Q: What does r²SCAN give for cubic HfNH (No. 216)?
A: The cohesive energy with spin-orbit coupling is 5.71 eV/atom.

Task: estimate the r²SCAN result for rhombohedral CuOsF$_{6}$ (No. 148).
Answer: cohesive energy with spin-orbit coupling 4.00 eV/atom